monoclinic Na2TeI6 (space group P21/c)
functional: r²SCAN+rVV10
unit-cell volume: 667.4 Å³
number of atoms in the cell: 18

AgGeSb2 (space group Cc)
functional: r²SCAN+rVV10
unit cell volume: 4098 Å³
number of formula units Z: 40
volume per atom: 25.61 Å³